Computed values

RbPrCr₂O₈ (space group P-3m1)
functional: r²SCAN
volume of the unit cell (12 atoms): 235.2 Å³

Bi2Se2IBr (space group Pm)
functional: r²SCAN+D3(BJ)
volume of the unit cell: 204.2 Å³
number of formula units Z: 1

LaSO (space group Cmce)
functional: r²SCAN
unit cell volume (24 atoms): 467.9 Å³

AgSi₃As₅ (space group C222₁)
functional: r²SCAN+rVV10
conventional cell volume: 785.2 Å³
number of formula units Z: 4

Zr₃Ni₄Ge₂ (space group P-62m)
functional: r²SCAN
cell volume: 136.8 Å³
number of formula units Z: 1

YScTa₂O₈ (space group I-4)
functional: HSE
volume of the conventional unit cell (Z = 2): 277.9 Å³
volume per atom: 11.58 Å³

Fe₃AlO₆ (space group R3)
functional: GGA-PBE
cell volume V (hexagonal axes): 293.9 Å³
number of atoms in the cell: 30
volume per atom: 9.798 Å³

BaBe₂O₃ (space group R-3m)
functional: r²SCAN+rVV10
unit cell volume (hexagonal axes, 18 atoms): 231.1 Å³
volume per atom: 12.84 Å³